Calculated properties

r²SCAN predicts that Cr2NiRu in I4/mmm has an absorption cross section per unit volume of a small sphere in water from 400 to 700 nm of 9.6 μm²/μm³ and an absorption cross section per unit volume of a small sphere in water from 700 to 1350 nm of 3.5 μm²/μm³. r²SCAN gives Zr6IrPt in I4/mmm an absorption cross section per unit volume of a small sphere in water from 400 to 700 nm of 16 μm²/μm³ and an absorption cross section per unit volume of a small sphere in water from 700 to 1350 nm of 3.8 μm²/μm³.